Simulation summary

Crystal & Symmetry & Functional & Result & experiment \\
\hline
AgPd3La2P4 & P-4m2 & DFT-r2SCAN & E_hull 63 meV per atom; cohesive energy (E_coh) 4.62 eV per atom; DOS at EF 0.27 per eV per atom; unenhanced Sommerfeld coefficient γ 6.4 mJ/(mol K²); ρ 7.45 g/cm3 & - \\
ZnTi4C3 & P6_3/mmc & DFT-r2SCAN & E_hull 28 meV per atom; cohesive energy (E_coh) 6.21 eV per atom; DOS at EF 0.25 per eV per atom; unenhanced Sommerfeld coefficient γ 4.72 mJ/(mol K²); ρ 5.08 g/cm3 & - \\
Fe3Se4 (triiron tetraselenide) & C2/m & DFT-r2SCAN & E_hull 83 meV per atom; cohesive energy (E_coh) 3.77 eV per atom; DOS at EF 0.46 per eV per atom; unenhanced Sommerfeld coefficient γ 7.49 mJ/(mol K²); ρ 5.58 g/cm3 & density 6.52 g/cm³ (monoclinic, pseudo NiAs type, powder, 293 K, X-ray density from cell, neutron diffraction) \\
ScAl7 & Fm-3m & DFT-r2SCAN & E_hull 58 meV per atom; cohesive energy (E_coh) 3.83 eV per atom; DOS at EF 0.44 per eV per atom; unenhanced Sommerfeld coefficient γ 8.32 mJ/(mol K²); ρ 2.91 g/cm3 & - \\
YNiO3 & R-3c & r²SCAN+U & E_hull 47 meV per atom; DOS at EF 0.11 per eV per atom; unenhanced Sommerfeld coefficient γ 1.35 mJ/(mol K²); ρ 6.19 g/cm3 & - \\
Nb7Ta3 & C2/m & DFT-r2SCAN & E_hull 5 meV per atom; cohesive energy (E_coh) 6.89 eV per atom; DOS at EF 1.33 per eV per atom; unenhanced Sommerfeld coefficient γ 31.4 mJ/(mol K²); ρ 10.99 g/cm3; formation energy with SOC -0.002 eV per atom & Nb0.7Ta0.3 (alloy, Im-3m): Sommerfeld coefficient 6.95 mJ/(mol K²) \\
TiInSe2 & P-6m2 & DFT-r2SCAN & E_hull 88 meV per atom; cohesive energy (E_coh) 3.97 eV per atom; DOS at EF 0.51 per eV per atom; unenhanced Sommerfeld coefficient γ 4.84 mJ/(mol K²); ρ 5.55 g/cm3 & - \\
InZn2La6 & Immm & DFT-r2SCAN & E_hull 59 meV per atom; cohesive energy (E_coh) 3.48 eV per atom; DOS at EF 1.15 per eV per atom; unenhanced Sommerfeld coefficient γ 24.39 mJ/(mol K²); ρ 6.27 g/cm3 & - \\